First-principles data

Compound; Symmetry; Functional; Result
Ge2AlTaO6; P4/mmm; revPBE; "cell volume 118.4 Å³; number of atoms in the cell 10"
BiCdSr2Sb; Cmc21; r²SCAN+rVV10; cell volume (Z = 4) 678.2 Å³
Ga4AlN2As3; R3m; DFT-r2SCAN; "cell volume (hexagonal axes) 531.6 Å³; number of formula units Z 3; volume per atom 17.72 Å³"
AlFe2GeSi; Pmma; DFT-r2SCAN; cell volume (Z = 2) 126.4 Å³
SnPbSe2Te; R3m; r²SCAN+rVV10; "cell volume (hexagonal axes) 437.8 Å³; number of formula units Z 3"
Mo2CoSi2; C2/m; DFT-PBEsol; cell volume (20 atoms) 260.7 Å³
InAl4N3As2; R3m; DFT-r2SCAN; "cell volume (hexagonal axes, Z = 3) 474.9 Å³; volume per atom 15.83 Å³"
body-centered cubic molybdenum; -; DFT-r2SCAN; "cell volume 31.38 Å³; number of atoms in the cell 2"
CuNa2SbS4; Amm2; PET-OMat-S (machine-learned potential); "cell volume 413.7 Å³; number of formula units Z 2; volume per atom 25.86 Å³"
MgCu2-type Zn2Zr; -; DFT-PBEsol; cell volume (24 atoms) 386.7 Å³
(SOF3)(PF6); Pnma; HSE06+D3; "cell volume (48 atoms) 631.7 Å³; volume per atom 13.16 Å³"
In3P2As; P3m1; PET-OMAD-S (machine-learned potential); cell volume (6 atoms) 158.0 Å³
AsS; Cmc21; rev-vdW-DF2; cell volume (Z = 12) 498.7 Å³
copper monotelluride; R-3m; r²SCAN+rVV10; "cell volume (hexagonal axes) 278.4 Å³; number of atoms in the cell 12"
NbCa4Li10NaSi4S20; I-42m; r²SCAN+rVV10; "cell volume (80 atoms) 1566 Å³; volume per atom 19.57 Å³"
wurtzite ZnS; P63mc; PBEsol+D3(BJ); "cell volume 74.90 Å³; number of atoms in the cell 4"